Computed values

orthorhombic CaPt2Al4 [Pnma] by r²SCAN -> Ca-site V_zz 2.17 ×10²¹ V/m², asymmetry parameter of the electric field gradient at Ca 0.35, magnitude of the Ca quadrupole coupling constant 2.14 MHz, highest ν_NQR(Ca) 0.454 MHz
monoclinic PuZrN2Te [P2_1/m] by r²SCAN -> Zr-site V_zz 10.8 ×10²¹ V/m², asymmetry parameter of the electric field gradient at Zr 0.51, magnitude of the Zr quadrupole coupling constant 45.9 MHz, highest ν_NQR(Zr) 13.2 MHz, Te-site V_zz 3.05 ×10²¹ V/m², asymmetry parameter of the electric field gradient at Te 0.85
orthorhombic BaYAgS3 [Cmcm] by r²SCAN -> Y-site V_zz 2.89 ×10²¹ V/m², asymmetry parameter of the electric field gradient at Y 0.27
MnPt9Sb2 [P4/mmm] by r²SCAN -> Mn-site V_zz 0.68 ×10²¹ V/m², asymmetry parameter of the electric field gradient at Mn 0.00, magnitude of the Mn quadrupole coupling constant 5.45 MHz, highest ν_NQR(Mn) 1.63 MHz, Sb-site V_zz 2.10 ×10²¹ V/m², asymmetry parameter of the electric field gradient at Sb 0.00
hexagonal MgZn3 [P6_3/mmc] by r²SCAN -> Mg-site V_zz -0.41 ×10²¹ V/m², asymmetry parameter of the electric field gradient at Mg 0.00, magnitude of the Mg quadrupole coupling constant 1.97 MHz, highest ν_NQR(Mg) 0.592 MHz
monoclinic Cs2LiNiF6 [C2/m] by r2SCAN+U -> Cs-site V_zz 5.14 ×10²¹ V/m², asymmetry parameter of the electric field gradient at Cs 0.34, magnitude of the Cs quadrupole coupling constant 0.426 MHz, highest ν_NQR(Cs) 0.090 MHz, Li-site V_zz 0.126 ×10²¹ V/m², asymmetry parameter of the electric field gradient at Li 0.56
Mg2RhIrO6 [R3] by r²SCAN -> Rh-site V_zz 4.19 ×10²¹ V/m², asymmetry parameter of the electric field gradient at Rh 0.00
tetragonal Sc2RhGa [P4/mmm] by r²SCAN -> Sc-site V_zz -0.16 ×10²¹ V/m², asymmetry parameter of the electric field gradient at Sc 0.00, magnitude of the Sc quadrupole coupling constant 0.833 MHz, highest ν_NQR(Sc) 0.179 MHz, Rh-site V_zz -2.03 ×10²¹ V/m², asymmetry parameter of the electric field gradient at Rh 0.00
orthorhombic Bi2TiO5 [Cmc2_1] by r²SCAN -> Bi-site V_zz -49.9 ×10²¹ V/m², asymmetry parameter of the electric field gradient at Bi 0.51, magnitude of the Bi quadrupole coupling constant 509 MHz, highest ν_NQR(Bi) 83.0 MHz, Ti-site V_zz 3.74 ×10²¹ V/m², asymmetry parameter of the electric field gradient at Ti 0.60
orthorhombic Y2AgGa3 [Fmmm] by r²SCAN -> Ag-site V_zz 13.1 ×10²¹ V/m², asymmetry parameter of the electric field gradient at Ag 0.03
rhombohedral Bi2SnTe4 [R-3m] by r2SCAN+rVV10 -> Bi-site V_zz 1.08 ×10²¹ V/m², asymmetry parameter of the electric field gradient at Bi 0.00, magnitude of the Bi quadrupole coupling constant 11.0 MHz, highest ν_NQR(Bi) 1.84 MHz, Sn-site V_zz 0.58 ×10²¹ V/m², asymmetry parameter of the electric field gradient at Sn 0.00
monoclinic Mn2RuSe4 [C2/m] by r²SCAN -> Mn-site V_zz -0.97 ×10²¹ V/m², asymmetry parameter of the electric field gradient at Mn 0.05, magnitude of the Mn quadrupole coupling constant 7.75 MHz, highest ν_NQR(Mn) 2.32 MHz, Ru-site V_zz -3.48 ×10²¹ V/m², asymmetry parameter of the electric field gradient at Ru 0.14
NiPd(BO3)2 [R-3] by r2SCAN+U -> Ni-site V_zz -0.53 ×10²¹ V/m², asymmetry parameter of the electric field gradient at Ni 0.04, magnitude of the Ni quadrupole coupling constant 2.07 MHz, highest ν_NQR(Ni) 1.04 MHz, B-site V_zz 2.71 ×10²¹ V/m², asymmetry parameter of the electric field gradient at B 0.00
monoclinic Li2ZrSnSe4 [P2/m] by r²SCAN -> Zr-site V_zz -5.99 ×10²¹ V/m², asymmetry parameter of the electric field gradient at Zr 0.04, magnitude of the Zr quadrupole coupling constant 25.5 MHz, highest ν_NQR(Zr) 7.65 MHz, Sn-site V_zz 2.21 ×10²¹ V/m², asymmetry parameter of the electric field gradient at Sn 0.10
tetragonal TlIn2Br2Cl [I4/mmm] by r2SCAN+rVV10 -> Tl-site V_zz -3.81 ×10²¹ V/m², asymmetry parameter of the electric field gradient at Tl 0.00, In-site V_zz 0.96 ×10²¹ V/m², asymmetry parameter of the electric field gradient at In 0.00, magnitude of the In quadrupole coupling constant 17.9 MHz, highest ν_NQR(In) 2.98 MHz
C8H8Ag2CoN6O11 [P-1] by r2SCAN+rVV10 -> Co-site V_zz 11.9 ×10²¹ V/m², asymmetry parameter of the electric field gradient at Co 0.84, magnitude of the Co quadrupole coupling constant 121 MHz, highest ν_NQR(Co) 24.0 MHz
tetragonal Y2TiAu3Al4 [P-4m2] by r²SCAN -> Y-site V_zz -3.79 ×10²¹ V/m², asymmetry parameter of the electric field gradient at Y 0.81, Ti-site V_zz -2.13 ×10²¹ V/m², asymmetry parameter of the electric field gradient at Ti 0.00, magnitude of the Ti quadrupole coupling constant 12.7 MHz, highest ν_NQR(Ti) 2.73 MHz
monoclinic Mg3TeSe2 [Cc] by r2SCAN+rVV10 -> Te-site V_zz -2.37 ×10²¹ V/m², asymmetry parameter of the electric field gradient at Te 0.31
hexagonal TaNbSe4 [P-6m2] by r2SCAN+rVV10 -> Ta-site V_zz -17.9 ×10²¹ V/m², asymmetry parameter of the electric field gradient at Ta 0.00, magnitude of the Ta quadrupole coupling constant 1370 MHz, highest ν_NQR(Ta) 294 MHz, Nb-site V_zz -7.95 ×10²¹ V/m², asymmetry parameter of the electric field gradient at Nb 0.00
tetragonal Nb6RhZn [I4/mmm] by r²SCAN -> Rh-site V_zz -1.81 ×10²¹ V/m², asymmetry parameter of the electric field gradient at Rh 0.00, Zn-site V_zz -5.06 ×10²¹ V/m², asymmetry parameter of the electric field gradient at Zn 0.00, magnitude of the Zn quadrupole coupling constant 14.9 MHz, highest ν_NQR(Zn) 4.48 MHz
Sr2Cu4AsP3 [P-4m2] by r²SCAN -> Sr-site V_zz 1.65 ×10²¹ V/m², asymmetry parameter of the electric field gradient at Sr 0.03, magnitude of the Sr quadrupole coupling constant 12.2 MHz, highest ν_NQR(Sr) 2.03 MHz, As-site V_zz -20.6 ×10²¹ V/m², asymmetry parameter of the electric field gradient at As 0.00
triclinic TiSe2I2 [P-1] by r2SCAN+rVV10 -> Ti-site V_zz 1.49 ×10²¹ V/m², asymmetry parameter of the electric field gradient at Ti 0.48, magnitude of the Ti quadrupole coupling constant 8.90 MHz, highest ν_NQR(Ti) 1.86 MHz
monoclinic MgB2S4 [P2_1/c] by r²SCAN -> Mg-site V_zz -1.83 ×10²¹ V/m², asymmetry parameter of the electric field gradient at Mg 0.71, magnitude of the Mg quadrupole coupling constant 8.81 MHz, highest ν_NQR(Mg) 2.44 MHz
CsAgB2Br8 [P-3] by r2SCAN+rVV10 -> B-site V_zz -0.103 ×10²¹ V/m², asymmetry parameter of the electric field gradient at B 0.00, magnitude of the B quadrupole coupling constant 0.101 MHz, highest ν_NQR(B) 0.051 MHz